crystal  symmetry  functional  result
rhombohedral B2 Ca1 O6 Ti1  R-3  DFT (r2SCAN)  calcium phonon band centre 198 1/cm; titanium phonon band centre 311 1/cm; boron phonon band centre 887 1/cm; oxygen phonon band centre 502 1/cm
Ag2CdSnSe2S2  Fmm2  r²SCAN+rVV10  silver phonon band centre 71 1/cm; cadmium phonon band centre 94 1/cm; tin phonon band centre 141 1/cm; selenium phonon band centre 145 1/cm; sulfur phonon band centre 246 1/cm
monoclinic C1 Cs2 O3  P21/c  DFT (r2SCAN)  cesium phonon band centre 63 1/cm; carbon phonon band centre 972 1/cm; oxygen phonon band centre 436 1/cm
AgOF2  C2  r²SCAN+rVV10  arithmetic mean of the phonon frequencies 258 1/cm; Debye temperature θ_D from the average phonon frequency 494 K; largest phonon band gap 1140 1/cm; E_ZPE 47.9 meV atom⁻¹; c_v at 298 K 0.534 kJ/(kg K)
hexagonal As1 Hf1 Pd1  P-62m  DFT (r2SCAN)  hafnium phonon band centre 97 1/cm; palladium phonon band centre 117 1/cm; arsenic phonon band centre 183 1/cm
tetragonal Ag1 Al1 Ge1 Te4  I-4  r²SCAN+rVV10  silver phonon band centre 81 1/cm; aluminum phonon band centre 274 1/cm; germanium phonon band centre 180 1/cm; tellurium phonon band centre 104 1/cm
trigonal Ba1 Cr1 F6 In1  P3m1  r²SCAN+U  barium phonon band centre 84 1/cm; indium phonon band centre 68 1/cm; chromium phonon band centre 337 1/cm; fluorine phonon band centre 263 1/cm
monoclinic ordered BaAs0.5P0.5  Cm  r²SCAN+rVV10  barium phonon band centre 85 1/cm; arsenic phonon band centre 129 1/cm; phosphorus phonon band centre 199 1/cm